crystal	space group	case	method	remark	result
zirconium titanate	Cmmm, orthorhombic	-	r²SCAN	-	average electron effective mass 1.20 m₀
GdScS₃	Pnma, orthorhombic	-	r²SCAN	-	phonon free energy Fph(50 K) 37 meV per atom; phonon free energy Fph(100 K) 34 meV per atom; phonon free energy Fph(200 K) 17 meV per atom; phonon free energy Fph(298 K) -9 meV per atom; phonon free energy Fph(600 K) -132 meV per atom; phonon free energy Fph(1000 K) -355 meV per atom
NaHgPbAs	F4̄3m, cubic	-	HSE06	-	computed VBM–CBM gap 0.00 eV
Dy2NiAs2	P63/mmc	holes	r2SCAN with spin–orbit coupling	The undoped crystal's own electrons and holes change the coefficient by 10 μV/K or more up to 10²¹ per cm³ at 300 K, up to 10²¹ at 600 K and up to 10²¹ at 900 K, and the second set's often at heavier doping and lower temperature too. Those values, of which some even have their sign reversed, hang on the overlap, and on giving electrons and holes the same relaxation time. r2SCAN can close a real gap. In the DFT code and without spin-orbit coupling, HSE06 gives these bands no gap	thermopower S with 1e+18 carriers/cm³ at 900 K -24 μV/K; thermopower S with 1e+19 carriers/cm³ at 900 K -24 μV/K; thermopower S with 1e+20 carriers/cm³ at 900 K -22 μV/K; thermopower S with 1e+21 carriers/cm³ at 900 K -9 μV/K
luzonite-type InGa₃As₄	-	In vacancy (V_{In}) diffusion, ion charge: 3, path: the easiest	HSE06 on a learned potential's paths	-	activation energy for migration solely on the moving element's own sublattice 3.70 eV
Al₈N₇As	Fmm2, orthorhombic	-	PBEsol+D3	doubtful: it includes the strain energy of another functional's geometry	formation energy per atom -1.19 eV atom⁻¹
C₁₈H₂₄CuN₆O₆	P1̄, triclinic	-	r2SCAN+rVV10	-	energy above the convex hull 147 meV per atom; cohesive energy per atom 4.78 eV atom⁻¹; ρ 1.67 g/cm3
antiperovskite Ca₃PbO (100) surface	-	terminated by a half-occupied layer of Ca₂O, with CaPb beneath	r²SCAN	The ionisation energy lies outside the usual range, so it may be wrong	shift of the outer Ca atoms toward the vacuum, relative to the slab midplane -0.19 angstrom; shift of the outer O atoms toward the vacuum, relative to the slab midplane -0.17 angstrom
amorphous Co31Ni26Fe23B20	-	-	r²SCAN	a learned potential made the glass	harmonic specific heat at 100 K 0.233 kJ/(kg K); harmonic specific heat at 150 K 0.328 kJ/(kg K); harmonic specific heat at 200 K 0.385 kJ/(kg K); harmonic specific heat at 250 K 0.421 kJ/(kg K); harmonic specific heat at 300 K 0.445 kJ/(kg K); harmonic specific heat at 400 K 0.472 kJ/(kg K)
K4Cu3CdF12	Im-3m	-	r²SCAN	-	formation energy per atom -2.44 eV atom⁻¹
LaInGa	P3m1, trigonal	-	r²SCAN	-	formation energy per atom -0.72 eV atom⁻¹
Ba₃Mg₂Ag₂Au₄	P3̄m1, trigonal	-	r²SCAN	-	shear elastic modulus 15.7 GPa; E 42.1 GPa; Poisson's coefficient ν 0.34; ρ 7.68 g/cm3; bulk modulus 41.6 GPa; universal anisotropy index (5G_V/GR + KV/KR − 6) 0.21
gallium mononitride	-	pair made of a Fe substitutional on Ga and a B substitutional on Ga	HSE06	-	(0/1+) charge transition level above the VBM 0.23 eV; (0/1+) charge transition level below the CBM 2.96 eV; (1-/0) charge transition level above the VBM 2.59 eV; (1-/0) charge transition level below the CBM 0.61 eV
PdSnSe₄	P2/m, monoclinic	ultrathin sheet, 1 layer	rVV10	-	cleavage energy 0.53 J m⁻²
chalcopyrite CuBSe₂	-	Fe substitutional on B, 1 in 10	HSE06	doubtful	computed largest gap near EF 1.032 eV
K₂HgSnTe₄	I4̄2m, tetragonal	-	r2SCAN+rVV10	-	electron DOS effective mass 0.26 m₀; effective density of states for electrons at T = 300 K 3.2e+18 cm^-3; ΔE to next CB 2.25 eV; effective mass of holes 0.75 m₀; effective hole mass for density of states calculations 2.0 m₀; effective density of states in the valence band at 300 K 7.1e+19 cm^-3
Mn₂Ti₇Nb₂N₉	I4/mmm, tetragonal	double counting: fixed, bands: pbesol, kelvin: 600	PBEsol+DMFT at 600 K with a fixed double counting	-	minimum of the magnetic-ion character at the VBM and at the CBM (DMFT, 0 if gapless or if the gap is set by a wide band) 0.00 %
Bi₂W₂O₉	Pbcn, orthorhombic	Bi on the W site	r2SCAN with HSE06 band edges	-	no. of unpaired electrons for defect charge +2 1; no. of unpaired electrons for defect charge +1 0.00; no. of unpaired electrons for defect charge 0 1; no. of unpaired electrons for defect charge -1 0.00
aluminum niobate (110) covered by niobium phosphide (101)	-	-	r2SCAN+rVV10	this method failed a lab check: work of separation	ideal work of separation (W_sep) 1.57 J m⁻²
FrLi₂As	Pmmn, orthorhombic	-	r2SCAN+rVV10	-	formation energy per atom -0.69 eV atom⁻¹
SrNi₃Pd₄O₁₂	Im3̄, cubic	-	r²SCAN	-	avg. spin mag. moment per Ni (own + induced) 1.84 μB
Ruddlesden-Popper Sr2TiO4	I4/mmm	-	BLYP	-	highest Γ-point phonon frequency including LO-TO splitting 665 1/cm
K₃H₂F	Immm, orthorhombic	at 3 GPa	SG4	-	min. optical phonon freq. at Γ (imag. as negative) 106.6 1/cm; mean high-frequency relative permittivity 2.587; directionally averaged long-wavelength refractive index 1.608
ZnCl₆	P1̄, triclinic	-	r2SCAN+rVV10 shifted to the HSE06 gap	-	refractive index extrapolated to infinite wavelength 1.95; ε∞ 3.82; real part of the complex refractive index at 589 nm 2.02; optical anisotropy Δn in the long-wavelength limit 0.690; 589 nm birefringence 0.808; optical absorption edge at 1 μm⁻¹ (direct transitions only) 3.82 eV
LaInTeO₆	P3̄1c, trigonal	-	r²SCAN	-	O quadrupolar coupling magnitude 6.24 MHz; highest O NQR frequency 1.76 MHz
ScVO₂(SeO₃)₂	P2₁/c, monoclinic	H interstitial	r2SCAN with HSE06 band edges	-	no. of unpaired electrons for defect charge +1 0.00; no. of unpaired electrons for defect charge 0 1
SrP₅	P2₁/m, monoclinic	-	r²SCAN	-	mean atoms-in-molecules (AIM) charge on Sr 1.48 e; mean atoms-in-molecules (AIM) charge on P -0.30 e
K2LiCdF6	Fm-3m	-	r²SCAN	-	400–700 nm absorption cross section per volume of a sphere in water in the small-particle limit 13 μm²/μm³; 700–1350 nm absorption cross section per volume of a sphere in water in the small-particle limit 17 μm²/μm³
Mg₂NiAg	P4/mmm, tetragonal	-	r²SCAN	-	occupation n_3d per Ni atom 9.1; occupied Ni 3d band centre relative to EF -1.48 eV; occupation n_4d per Ag atom 9.9; occupied Ag 4d band centre relative to EF -5.69 eV
Pm-3m NbO(100) on Imma Zn2SnO4(001) [spinel (100)]	-	-	r2SCAN+rVV10	this method failed a lab check: work of separation	ideal work of separation (W_sep) 3.34 J m⁻²
LaLu₂O₄	Cmcm, orthorhombic	-	HSE06	-	density of states within about 0.4 eV of the Fermi energy 0.114 states/eV per atom
KLiPuBr₅	C2/c, monoclinic	-	r2SCAN+rVV10 shifted to the HSE06 gap	-	optical absorption edge at 1 μm⁻¹ (direct transitions only) 3.63 eV; computed blueshift of the absorption onset from the bandgap 0.31 eV; optical absorption edge at 10 μm⁻¹ (direct transitions only) 5.76 eV; direct contribution to the absorption coefficient at 589 nm 0.00 per μm; ideal solar cell efficiency η (thickness L = 0.5 μm, direct absorption) 1.0 %